Computed values

[r²SCAN] Mg7ZnGa16Si8As32 (space group I-42m), (211) surface (remark: may be polar): E_surf = 0.88 J/m^2
[ensemble Monte Carlo (on r²SCAN's valleys corrected by HSE06)] AgMg2AlTe4 (space group I-42m): electron v_avg from x = 0 to 50 nm under an applied field of 20 kV/cm = 0.93 10⁷ cm/s, electron drift velocity at 20 kV/cm = 1.155 10⁷ cm/s
[B1WC] Cd2SiO4 (space group I-42d): calculated electronic band gap = 2.98 eV
[MS2] Cu2MgGeSSe3 (space group Cm, No. 8), P = 2 GPa: calculated electronic band gap = 0.65 eV
[HSE] SrZrF6 (space group Cmme), Tm on Sr's site (remark: further charges may be stable; 4f levels left out): E(+/0) - E_VBM = 7.76 eV, E_CBM - E(+/0) = 0.96 eV
[r²SCAN] Ba2Pd3PtIn4 (space group P-4m2, No. 115): number of 5p electrons per barium atom in filled states = 5.9, band center ε_5p − EF of occupied Ba states = -13.61 eV, number of 4d electrons per palladium atom in filled states = 9.4, band center ε_4d − EF of occupied Pd states = -2.90 eV, number of 5d electrons per platinum atom in filled states = 9.2, band center ε_5d − EF of occupied Pt states = -2.94 eV
[r²SCAN with HSE06 band edges] PtRu/Al2O3 (remark: a learned potential made the glass; doubtful): p-type Schottky barrier = 3.473 eV
[r²SCAN+rVV10] La2SiP (space group Cmcm, No. 63) (remark: metallic, and in good metals electrons carry most of the heat): bulk/shear modulus ratio = 1.78, longitudinal acoustic velocity = 4.96 km s⁻¹, transverse speed of sound = 2.81 km s⁻¹, average sound velocity = 3.13 km s⁻¹, T_Debye = 310 K, minimum lattice thermal conductivity = 0.65 W/mK
[r²SCAN+U] MgInMoF6 (space group P-31c): Mo atomic magnetic moment μ(Mo) = 1.76 μ_B
[r²SCAN] MgIn2Sn6 (space group C2/m, No. 12), 119Sn Mössbauer spectrum: average Mössbauer isomer shift (IS) referenced to CaSnO3 or SnO2 = 2.13 mm/s
[r²SCAN] Hf3CN2 (space group Immm), (010) surface, ending in Hf3CN2 over Hf3CN2: out-of-plane displacement of outer nitrogen atoms (positive away from the slab centre) = 0.01 Å, out-of-plane displacement of outer carbon atoms (positive away from the slab centre) = 0.04 Å, out-of-plane displacement of outer hafnium atoms (positive away from the slab centre) = -0.11 Å
[r²SCAN+rVV10 shifted to the HSE06 gap] KHBr (space group C2/m, No. 12): n(0) = 1.54, optical dielectric constant = 2.38, refractive index at 589 nm = 1.56, static electronic birefringence = 0.032, Δn at 589 nm = 0.034, Abbe's number = 39